Computed values

| compound | space group | system | functional | theoretical band gap [eV] |
|---|---|---|---|---|
| RbClO3 | R3m | - | DFT-HSE06 | 7.16 |
| K₅Na₃S₄ | I4̄2m | - | DD-r²SCANH | 4.76 |
| tetragonal MgH₂ | - | -0.5% uniaxial deformation along [110] | PBE0 | 5.47 |
| LiBaP | P6̄2m | biaxially strained by +2.4% in the (0001) plane | PBE+D3(BJ) | 0.67 |
| Ba₂LaGaO₅ | Pbcm | - | DD-r²SCANH with spin-orbit coupling | 6.28 |
| Cs3Ba2Pa3O11 | P4/mmm | - | DFT-HSE06 | 3.82 |
| Sr2Cd2As3 | C2/m | - | DFT-HSE06 | 0.78 |
| TaWTe₄ | - | two-dimensional (2D) nanosheet, under an in-plane biaxial strain of -1% | DFT-PBEsol | 0.00 |
| Ga₂AlP₃ | P3m1 | - | GW (G₀W₀@PBE) | 2.11 |
| BaSrO2 | Fd-3m | - | DFT-HSE06 | 3.86 |
| SrZrO₃ | Imma | - | DFT-HSE06 | 5.08 |
| W₂In₂BC | Amm2 | keeping the W₂Al₂BC lattice | DFT-PBEsol | 0.00 |